Simulation summary

compound	symmetry	system	functional	remark	result
Sn₂Pd₃Ca₂	C2/m	-	r²SCAN	-	resistivity times mean free path along worst axis 36.6 ×10⁻¹⁶ Ω m²
Sc₂N	R3̄m	-	vdW-DF-cx	-	volume 15.7 Å³ per atom
Cr₂MoC	Cmcm	(010) facet, outermost layer C, subsurface 2 Cr	r²SCAN	-	work function 4.72 eV
BiSnCa₂	P4/mmm	-	r2SCAN+SOC	-	density of states within about 0.4 eV of the Fermi level 0.394 states/eV per atom
SbNS2Cl6	Immm	-	r2SCAN + SOC	-	r2SCAN gap with the coupling 1.83 eV
CaCuTeO5	C2/c	-	r2SCAN+U	-	Neel temperature 11 K; mean field temperature 19 K; Curie Weiss temperature -22 K; magnon bandwidth 10 meV; fastest magnon speed 5.8 km/s; slowest magnon speed 2.0 km/s
CuPtLaSi₂	I4̄m2	-	r²SCAN	metallic, and in good metals electrons carry most of the heat	bulk over shear modulus 1.95; longitudinal sound speed 5.08 km/s; transverse sound speed 2.80 km/s; mean sound speed 3.12 km/s; Debye temperature 357 K; minimum lattice thermal conductivity 0.87 W/(m K)
Al₄CoMn₃	P4/mmm	-	r²SCAN	-	calculated band gap 0.00 eV
LaBN₂	R3̄m	-2.25% biaxial strain in the (10-10) plane, other dimensions held	vdW-DF-C09	-	energy relative to the unstrained cell 14.29 meV/atom; mean in-plane stress, positive in tension -6.362 GPa
C₃H₉ClSi	P2₁/m	+1.8% shear strain between [001] and [010]	r²SCAN	-	mean electron effective mass 0.54 electron masses
monazite LaPO₄	-	-	r²SCAN	-	vibrational free energy (50 K) 85 meV/atom; vibrational free energy (100 K) 84 meV/atom; vibrational free energy (200 K) 75 meV/atom; vibrational free energy (298 K) 59 meV/atom; vibrational free energy (600 K) -21 meV/atom; vibrational free energy (1000 K) -180 meV/atom
Mo₂TaSe₆	Cm	-	revTPSS	-	density of states within about 0.2 eV of the Fermi level 0.386 states/eV per atom
ordered Cd₀.₇₅Zn₀.₂₅Se	P4̄3m	-	r2SCAN+rVV10	-	highest phonon frequency 221 cm-1; highest longitudinal phonon frequency at gamma 221 cm-1; mean phonon frequency 131 cm-1; Debye temperature of the mean phonon frequency 252 K; widest phonon gap 13 cm-1; zero point energy 24.4 meV/atom
CuSbSe3	Cmc21	-	r2SCAN+rVV10	-	colour CIELAB (L*) 60; colour CIELAB (a*) 10; colour CIELAB (b*) -5; colour CIELAB (C*) 11
Co₂YSiC	Cmcm	-	r²SCAN	-	interband ε2 (3 eV) 13; interband ε2 (5 eV) 7.5
MoMgLa₂O₆	P2₁/c	-	r2SCAN+U	-	largest atomic moment 1.08 μB; magnetisation 0.00 T; lead of parallel spins over the best other order -1 meV per magnetic atom
KNa₂O₂H	I4mm	H interstitial (Hᵢ), in the growth that favours it most	r2SCAN with HSE06 band edges	further charges may be stable	formation energy with Fermi level in mid gap 0.15 eV
Y₂OS₂	P2₁/c	O interstitial (Oᵢ)	HSE06	-	transition level above valence band (+2/0) 0.43 eV; transition level below conduction band (+2/0) 3.15 eV; transition level above valence band (0/-2) 1.88 eV; transition level below conduction band (0/-2) 1.70 eV
NpCuAg₂O₆	C2/m	-	r2SCAN+U	-	nearest neighbours (Cu–O) 1.86 Å; nearest neighbours (Np–O) 1.86 Å; nearest neighbours (Ag–O) 2.22 Å
AlCu	Cmcm	-	r²SCAN	-	superconducting temperature at other mu star (0.10) 0.10 K; superconducting temperature at other mu star (0.16) 0.00 K
YLi₃I₆	C2	-	r2SCAN shifted to the HSE06 gap + SOC	-	refractive index at long wavelengths 2.03; electronic permittivity 4.13; refractive index at 589 nm 2.11; birefringence at long wavelengths 0.016; birefringence at 589 nm 0.020; Abbe number 19
CmCl₃	P6₃/m	-	r²SCAN	-	bulk modulus 40 GPa
CdSiAsP	Cc	electron carriers	HSE06 + SOC	-	Seebeck coefficient at 900 K (doping 1e+18 per cm³) -563 μV/K; Seebeck coefficient at 900 K (doping 1e+19 per cm³) -369 μV/K; Seebeck coefficient at 900 K (doping 1e+20 per cm³) -212 μV/K; Seebeck coefficient at 900 K (doping 1e+21 per cm³) -111 μV/K
ordered CsI₀.₂₅Br₀.₇₅	Cmmm	-	HSE06	-	calculated least direct gap 5.11 eV; calculated band gap with spin-orbit coupling 4.83 eV; calculated least direct gap with spin-orbit coupling 4.83 eV
In₂NiSr	Cmcm	-	r²SCAN	-	resistivity times mean free path along worst axis 30.1 ×10⁻¹⁶ Ω m²
Al₅Ga₂La₂	P4/mmm	-	r²SCAN	-	shear modulus 50.8 GPa; Young's modulus 123 GPa; Poisson ratio 0.21; density 4.84 g/cm³; hydrostatic bulk modulus 71.7 GPa; universal anisotropy index 0.08
trigonal SrMg₂Bi₂(0001) on top of hexagonal MoSe₂(0001)	-	-	r2SCAN+rVV10	-	work of separation 0.394 J/m²; shortest distance across 2.90 Å
Ag₂La₂O₂TeSe	P4mm	Mg substitutional on La (Mg_La), site 1b at 0.5 0.5 0.6	HSE06	-	transition level above valence band (0/-1) 0.03 eV; transition level below conduction band (0/-1) 2.02 eV
LaFeCoC2	I-4m2	-	r²SCAN	-	elastic constant (C11) 352 GPa; elastic constant (C12) 138 GPa; elastic constant (C13) 98.5 GPa; elastic constant (C33) 273 GPa; elastic constant (C44) 66.8 GPa; elastic constant (C66) 184 GPa
LaRhIrSi2	I-4m2	-	r²SCAN	-	bulk modulus 143 GPa
Ti₁₆AgLu₁₅O₅₆	C2/m	-	HSE06	-	calculated band gap with spin-orbit coupling 1.99 eV
Ti₄Sr₃BaO₁₂	I4mm	positive charge carriers (holes)	r2SCAN + SOC	-	Seebeck coefficient at 900 K (doping 1e+18 per cm³) 815 μV/K; Seebeck coefficient at 900 K (doping 1e+19 per cm³) 617 μV/K; Seebeck coefficient at 900 K (doping 1e+20 per cm³) 420 μV/K; Seebeck coefficient at 900 K (doping 1e+21 per cm³) 230 μV/K